First-principles data

r²SCAN run on SnGe₆C (space group R3m, rhombohedral) finished: unit-cell volume (hexagonal axes, 24 atoms) = 506.7 Å³
PET-OMAD-S (machine-learned potential) run on Tl2Te5 (space group I4/m) finished: unit cell volume (Z = 2) = 474.5 Å³
GGA-PBEsol run on Ti₄N (space group Pm-3m, cubic) finished: volume of the conventional unit cell (5 atoms) = 69.95 Å³
r2SCAN+rVV10 run on Au₄NiS₃ (space group C2/m, monoclinic) finished: unit cell volume (Z = 4) = 795.2 Å³
GGA-PBEsol run on PtCs₂C₂ (space group P-3m1, trigonal) finished: unit-cell volume (5 atoms) = 141.1 Å³
LDA run on Al₃In₄P₆As (space group R3m, rhombohedral) finished: unit cell volume (hexagonal axes, Z = 3) = 969.7 Å³
r²SCAN run on In3SnSi4O14 (space group P2) finished: conventional cell volume (22 atoms) = 266.9 Å³
GGA-PBEsol run on LaYO₃ (lanthanum yttriate) (space group C2/m, monoclinic) finished: unit-cell volume (Z = 4) = 293.7 Å³
SevenNet-0 (machine-learned potential) run on Mo₈V (space group I4/mmm, tetragonal) finished: volume of the unit cell (18 atoms) = 281.2 Å³, volume per atom = 15.62 Å³
LDA run on Ni₃Ta₂ (space group P4/nmm, tetragonal) finished: unit cell volume (10 atoms) = 128.0 Å³
r²SCAN run on Al₂BaTeO₆ (space group Pc, monoclinic) finished: unit-cell volume = 266.4 Å³, number of atoms in the cell = 20, volume per atom = 13.32 Å³
HSE06 run on InAlLa₂O₆ (space group R-3, rhombohedral) finished: unit cell volume (hexagonal axes) = 371.6 Å³, number of formula units Z = 3
HSE06 run on Cu₅Ag (space group P-62m, hexagonal) finished: unit cell volume (Z = 1) = 78.29 Å³, volume per atom = 13.05 Å³
GGA-PBEsol run on Ti₃Ca₄O₁₀ (space group I4/mmm, tetragonal) finished: volume of the unit cell = 399.0 Å³, number of atoms in the cell = 34, volume per atom = 11.74 Å³
r2SCAN+rVV10 run on Sr₄Se₃S (space group P4/mmm, tetragonal) finished: unit cell volume = 237.0 Å³, number of formula units Z = 1
r²SCAN run on GaSiF₅ (space group Immm, orthorhombic) finished: volume of the unit cell = 216.7 Å³, number of formula units Z = 2, volume per atom = 15.48 Å³
PET-OMAD-S (machine-learned potential) run on Cs2TlScCl6 (space group P4/mmm) finished: unit cell volume (10 atoms) = 322.2 Å³
HSE06+D3(BJ) run on Nb2ZrTiS4Se4 (space group C2/m) finished: conventional cell volume = 474.3 Å³, number of formula units Z = 2, volume per atom = 19.76 Å³
r²SCAN run on La3Pd5Ge (space group Imma) finished: unit-cell volume = 769.7 Å³, number of formula units Z = 4
r²SCAN run on ordered Sr₀.₂₅Ca₀.₇₅Te (space group Cmmm, orthorhombic) finished: unit-cell volume = 540.4 Å³, number of atoms in the cell = 16
Tersoff (force field) run on β-beryllia finished: volume of the conventional unit cell (8 atoms) = 63.47 Å³, volume per atom = 7.934 Å³
GGA-PBEsol run on IrRu₅ (space group P-62m, hexagonal) finished: unit cell volume = 80.59 Å³, number of formula units Z = 1
PET-OMat-S (machine-learned potential) run on 3R-calcium disilicide finished: unit cell volume (hexagonal axes) = 203.7 Å³, number of formula units Z = 3
r²SCAN run on PtIrRh₂La₈ (space group P2/m, monoclinic) finished: unit cell volume = 405.4 Å³, number of atoms in the cell = 12